Computed values

Crystal & Space group & Theory & Result \\
\hline
CoO4Ru & No. 30 & r2SCAN+U & convex hull distance ΔE_hull 63 meV per atom; density of states at the Fermi level 0.36 per eV per atom; band value of the electronic specific heat coefficient 5.10 mJ/(mol K²); ρ 6.10 g/cm3 \\
BaGa6Pt & No. 123 & r²SCAN & convex hull distance ΔE_hull 0.0 meV per atom; E_coh 3.66 eV atom⁻¹; density of states at the Fermi level 0.28 per eV per atom; band value of the electronic specific heat coefficient 5.20 mJ/(mol K²); ρ 7.72 g/cm3; formation energy with SOC -0.560 eV atom⁻¹ \\
V3Cr3Ga2 & R32 & r²SCAN & convex hull distance ΔE_hull 42 meV per atom; E_coh 3.91 eV atom⁻¹; density of states at the Fermi level 0.45 per eV per atom; band value of the electronic specific heat coefficient 8.48 mJ/(mol K²); ρ 6.68 g/cm3 \\
Ag2F9NiRb3 & No. 164 & r2SCAN+U & convex hull distance ΔE_hull 6 meV per atom; density of states at the Fermi level 0.11 per eV per atom; band value of the electronic specific heat coefficient 4.1 mJ/(mol K²); ρ 5.03 g/cm3 \\
Au7SbSr2 & No. 115 & r²SCAN & convex hull distance ΔE_hull 88 meV per atom; E_coh 3.52 eV atom⁻¹; density of states at the Fermi level 0.28 per eV per atom; band value of the electronic specific heat coefficient 6.7 mJ/(mol K²); ρ 11.96 g/cm3; formation energy with SOC -0.504 eV atom⁻¹ \\
MgNi6Sn & No. 187 & r²SCAN & convex hull distance ΔE_hull 47 meV per atom; E_coh 4.19 eV atom⁻¹; density of states at the Fermi level 0.70 per eV per atom; band value of the electronic specific heat coefficient 13.28 mJ/(mol K²); ρ 8.40 g/cm3; formation energy with SOC -0.082 eV atom⁻¹ \\
Cl8Pa2Tl & No. 2 & r2SCAN+rVV10 & convex hull distance ΔE_hull 0.0 meV per atom; E_coh 4.51 eV atom⁻¹; density of states at the Fermi level 0.35 per eV per atom; band value of the electronic specific heat coefficient 9.1 mJ/(mol K²); ρ 5.50 g/cm3; formation energy with SOC -2.065 eV atom⁻¹ \\
FePd14W & No. 123 & r²SCAN & convex hull distance ΔE_hull 31 meV per atom; E_coh 4.46 eV atom⁻¹; density of states at the Fermi level 0.89 per eV per atom; band value of the electronic specific heat coefficient 33.6 mJ/(mol K²); ρ 12.14 g/cm3; formation energy with SOC -0.080 eV atom⁻¹ \\
IrNi & No. 166 & r²SCAN & convex hull distance ΔE_hull 42 meV per atom; E_coh 5.87 eV atom⁻¹; density of states at the Fermi level 1.08 per eV per atom; band value of the electronic specific heat coefficient 5.10 mJ/(mol K²); ρ 16.37 g/cm3; formation energy with SOC 0.007 eV atom⁻¹ \\
Al2CoZr & No. 62 & r²SCAN & convex hull distance ΔE_hull 40 meV per atom; E_coh 4.92 eV atom⁻¹; density of states at the Fermi level 0.53 per eV per atom; band value of the electronic specific heat coefficient 4.96 mJ/(mol K²); ρ 5.44 g/cm3 \\
Rh2Te3Ti & No. 11 & r2SCAN+rVV10 & convex hull distance ΔE_hull 128 meV per atom; E_coh 4.53 eV atom⁻¹; density of states at the Fermi level 0.61 per eV per atom; band value of the electronic specific heat coefficient 8.58 mJ/(mol K²); ρ 7.38 g/cm3; formation energy with SOC -0.510 eV atom⁻¹ \\
Pt3GeBi5 & P31m & r2SCAN+rVV10 & convex hull distance ΔE_hull 75 meV per atom; E_coh 4.13 eV atom⁻¹; density of states at the Fermi level 0.40 per eV per atom; band value of the electronic specific heat coefficient 8.46 mJ/(mol K²); ρ 12.72 g/cm3; formation energy with SOC -0.156 eV atom⁻¹ \\